crystal, space group, functional, remark, total spin moment per formula unit [μB]
Mn3PtGe, No. 198, r2SCAN meta-GGA, -, 11.99
SrZrF6, No. 166, r2SCAN meta-GGA, -, 0.00
WSbAsSe2, P312, optB88-vdW, -, 0.00
LiLuPb, No. 216, r2SCAN meta-GGA, -, 0.00
BaTiS3, No. 186, r2SCAN meta-GGA, -, 0.00
Al3TiN4, No. 221, r2SCAN meta-GGA, the magnetic order is undecided, 0.22
AgAlSiSe4, No. 82, r²SCAN+rVV10, -, 0.00
FeGe(OH)6, No. 1, PBE+U, -, 0.00
LiPd2FeO4, No. 129, PBE+U, -, 0.00
Th2ZrIr3Sn3, No. 38, DFT (PBEsol), -, 0.00
AgCu3O4, No. 10, HSE06 hybrid DFT, the magnetic order is undecided, 0.00
1T-VTe2, No. 164, PBEsol+SOC, other calculations of this phase find no net moment, 1.11
La3Au4Si4, No. 59, r2SCAN meta-GGA, -, 0.00
Mo2NbVSe8, No. 25, BEEF-vdW, another spin order may be lower, 0.73
SrHgTe2, No. 156, r²SCAN+rVV10, -, 0.00
Mn2SeTe, P-4m2, LAK, not the ground state, 10.0
Au4PCl, No. 166, r²SCAN+rVV10, -, 0.00
Ni2SbP, No. 62, r²SCAN+rVV10, -, 0.00
Ga8Te7Se5, No. 6, r²SCAN+rVV10, -, 0.00
H2B2P2O9, No. 5, r2SCAN meta-GGA, -, 0.00
Li6SiS4I2, No. 9, r2SCAN meta-GGA, -, 0.00
LiNdO2, No. 14, r²SCAN+rVV10, 4f moments left out, 0.00
TiV3Ge2Si6, No. 21, r2SCAN meta-GGA, -, 0.00
Ti4Zn2O, No. 227, r2SCAN meta-GGA, -, 0.00